First-principles data

CaSb2Te4 in R-3m by r2SCAN+rVV10 → atomic volume 32.9 Å³/atom
LiSr2CuAs2 in P-6m2 by r2SCAN shifted to the HSE06 gap → RI at 589 nm (polarization ⊥ c) 3.47, index of refraction for c-polarized light (589 nm) 3.45
cubic MgAl2O4(110)/tetragonal HgCdTe2(100) [zincblende (110)] heterojunction by r2SCAN+rVV10 with HSE06 band edges → barrier height for holes going from the film to the substrate -3.01 eV, barrier height for electrons going from the substrate to the film 3.83 eV
Cr(110) on LiF(001) (rock salt structure) by r2SCAN+rVV10 (remark: this method failed a lab check: a work of adhesion's change between two substrates) → work of separation W_sep 0.34 J m⁻², W_adh (upper limit 2 × metal surface energy) 0.34 J m⁻², Young–Dupré contact angle 153 degrees
SrGa2(P2O7)2 in P-1, free carriers (electrons) by HSE06 + spin-orbit coupling → peak τ-scaled power factor σS²/τ at 300 K 2.9 ×10¹⁰ W/(m K² s), peak τ-scaled power factor σS²/τ at 600 K 8.1 ×10¹⁰ W/(m K² s), peak τ-scaled power factor σS²/τ at 900 K 14 ×10¹⁰ W/(m K² s)
Zr2PdGa3 in P63/mmc by r2SCAN (remark: metallic, and in good metals electrons carry most of the heat) → B/G 1.88, longitudinal speed of sound 5.34 km/s, shear wave velocity 2.98 km/s, mean sound velocity vm 3.32 km/s, θD 384 K, amorphous limit of the lattice thermal conductivity 0.95 W/mK
Hf2GeSb in Cmcm by r2SCAN → G-modulus 53 GPa, E-modulus 136 GPa
YbCoGa5 in P4/mmm by r2SCAN → (ρλ)_max (worst transport axis) 24.1 ×10⁻¹⁶ Ω m²
RhAsTe in P213, free carriers (electrons) by r2SCAN + spin-orbit coupling (remark: The undoped crystal's own electrons and holes change the coefficient by 10 μV/K or more up to 10¹⁸ per cm³ at 600 K and up to 10²⁰ at 900 K, and the second set's often at heavier doping and lower temperature too. Those values, of which some even have their sign reversed, hang on the gap, and on giving electrons and holes the same relaxation time. r2SCAN usually makes a gap too narrow. HSE06 gives these bands a gap of 0.96 eV) → S (900 K, doping 1e+18 cm⁻³) 163 μV/K, S (900 K, doping 1e+19 cm⁻³) -144 μV/K, S (900 K, doping 1e+20 cm⁻³) -389 μV/K, S (900 K, doping 1e+21 cm⁻³) -206 μV/K
MgBeTe2 in P-4m2 by r2SCAN+rVV10 → Te 5s orbital occupancy per atom 1.6, Te 5s-band center vs. VBM (occupied states) -10.63 eV, Te 5p orbital occupancy per atom 4.7, Te 5p-band center vs. VBM (occupied states) -2.14 eV
Li3NpS4 in P2/c by r2SCAN → abs(m_spin) on Np (SOC) 2.15 μB
Cr2Ni9Pd in P4/mmm by r2SCAN → (ρλ)_max (worst transport axis) 20.8 ×10⁻¹⁶ Ω m², charge-current spin polarization Pj 2 %